First-principles data

Q: What does r2SCAN+rVV10 with HSE06 band edges give for a tin vacancy in Ag₂HgSnTe₂S₂ (C2) (optimal growth conditions for forming the defect) (remark: further charges may be stable)?
A: The energy of formation for net charge +2 with the electron chemical potential at the VBM is 0.68 eV, the energy of formation for net charge +1 with the electron chemical potential at the VBM is 1.25 eV, the energy of formation for net charge 0 with the electron chemical potential at the VBM is 1.79 eV, the energy of formation for net charge -1 with the electron chemical potential at the VBM is 2.46 eV and the energy of formation for net charge -2 with the electron chemical potential at the VBM is 2.88 eV.

Q: What does r2SCAN with HSE06 band edges give for As on S's site in NaS2 (I-42d) (site 16e at 0.12 0.65 0.65, in the growth that favours it most)?
A: The energy of formation for net charge +1 with the electron chemical potential at the VBM is 0.73 eV, the energy of formation for net charge 0 with the electron chemical potential at the VBM is 1.54 eV and the energy of formation for net charge -1 with the electron chemical potential at the VBM is 3.28 eV.

Task: estimate the r2SCAN with HSE06 band edges result for the lithium interstitial in ErPO₄ (erbium(III) phosphate) (I4₁/amd) (optimal growth conditions for forming the defect) (remark: further charges may be stable).
Answer: energy of formation for net charge +1 with the electron chemical potential at the VBM -3.16 eV

Q: What does r2SCAN with HSE06 band edges give for fluorine incorporated on the oxygen sublattice in LaLuO₃ (lanthanum lutetium oxide) (Pnma) (4c position, (x, y, z) = (0.45, 0.25, 0.62), growth chemical potentials minimizing the defect's E_form) (remark: further charges may be stable)?
A: The energy of formation for net charge +1 with the electron chemical potential at the VBM is -3.75 eV, the energy of formation for net charge 0 with the electron chemical potential at the VBM is 1.84 eV and the energy of formation for net charge -1 with the electron chemical potential at the VBM is 6.86 eV.

Task: estimate the r2SCAN with HSE06 band edges result for indium incorporated on the cadmium sublattice in K₃Cd₂SbO₆ (C2/m) (optimal growth conditions for forming the defect) (remark: further charges may be stable).
Answer: energy of formation for net charge +1 with the electron chemical potential at the VBM -2.43 eV and energy of formation for net charge 0 with the electron chemical potential at the VBM 0.85 eV

Task: estimate the r2SCAN with HSE06 band edges result for hafnium incorporated on the yttrium sublattice in YAG (yttrium aluminium garnet) (optimal growth conditions for forming the defect) (remark: further charges may be stable).
Answer: energy of formation for net charge +1 with the electron chemical potential at the VBM -4.26 eV and energy of formation for net charge -1 with the electron chemical potential at the VBM 7.59 eV

Task: estimate the r2SCAN with HSE06 band edges result for sulfur incorporated on the nitrogen sublattice in Sr₅Mo₂N₇ (P-1) (2i, frac. coords. 0.47 0.35 0.42, growth conditions minimizing the defect's E_form) (remark: further charges may be stable).
Answer: energy of formation for net charge +1 with the electron chemical potential at the VBM 0.94 eV and energy of formation for net charge 0 with the electron chemical potential at the VBM 2.21 eV

Task: estimate the r2SCAN with HSE06 band edges result for a germanium vacancy in chalcopyrite magnesium germanium diarsenide (optimal growth conditions for forming the defect) (remark: further charges may be stable).
Answer: energy of formation for net charge +2 with the electron chemical potential at the VBM 1.50 eV, energy of formation for net charge +1 with the electron chemical potential at the VBM 1.70 eV, energy of formation for net charge 0 with the electron chemical potential at the VBM 1.92 eV, energy of formation for net charge -1 with the electron chemical potential at the VBM 3.35 eV, energy of formation for net charge -2 with the electron chemical potential at the VBM 4.51 eV and energy of formation for net charge -3 with the electron chemical potential at the VBM 6.28 eV

Q: What does r2SCAN with HSE06 band edges give for a strontium interstitial in ordered Sr₀.₈Ca₀.₂O (I4/m) (optimal growth conditions for forming the defect) (remark: further charges may be stable)?
A: The energy of formation for net charge 0 with the electron chemical potential at the VBM is 8.03 eV.

Task: estimate the r2SCAN with HSE06 band edges result for antimony incorporated on the silicon sublattice in hexagonal chromium disilicide (optimal growth conditions for forming the defect) (remark: further charges may be stable).
Answer: energy of formation for net charge +1 with the electron chemical potential at the VBM 2.56 eV

Task: estimate the r2SCAN+rVV10 with HSE06 band edges result for F on S's site in AlPS4 (P-42c) (in the growth that favours it most).
Answer: energy of formation for net charge +1 with the electron chemical potential at the VBM 1.14 eV, energy of formation for net charge 0 with the electron chemical potential at the VBM 1.91 eV and energy of formation for net charge -1 with the electron chemical potential at the VBM 3.85 eV

Task: estimate the r2SCAN with HSE06 band edges result for interstitial H in BaLa2ZnO5 (I4/mcm) (in the growth that favours it most).
Answer: energy of formation for net charge +1 with the electron chemical potential at the VBM -1.51 eV and energy of formation for net charge -1 with the electron chemical potential at the VBM 5.07 eV

Q: What does r2SCAN with HSE06 band edges give for F on O's site in beta-Ga2O3 (C2/m) (site 4i at 0.16 0 0.61, in the growth that favours it most)?
A: The energy of formation for net charge +1 with the electron chemical potential at the VBM is -3.01 eV and the energy of formation for net charge 0 with the electron chemical potential at the VBM is 1.14 eV.

Task: estimate the r2SCAN with HSE06 band edges result for interstitial S in HgZnS2 (Cm) (in the growth that favours it most) (remark: further charges may be stable).
Answer: energy of formation for net charge +3 with the electron chemical potential at the VBM 0.56 eV, energy of formation for net charge +2 with the electron chemical potential at the VBM 0.42 eV, energy of formation for net charge +1 with the electron chemical potential at the VBM 1.17 eV and energy of formation for net charge 0 with the electron chemical potential at the VBM 1.81 eV

Task: estimate the r2SCAN with HSE06 band edges result for selenium incorporated on the antimony sublattice in Ti₂Pd₂AlSb (I-42d) (optimal growth conditions for forming the defect) (remark: further charges may be stable).
Answer: energy of formation for net charge +1 with the electron chemical potential at the VBM 1.13 eV and energy of formation for net charge 0 with the electron chemical potential at the VBM 1.98 eV

Task: estimate the r2SCAN with HSE06 band edges result for N on O's site in LaBiCu2O2Se2 (P4mm) (in the growth that favours it most).
Answer: energy of formation for net charge 0 with the electron chemical potential at the VBM 3.23 eV and energy of formation for net charge -1 with the electron chemical potential at the VBM 3.24 eV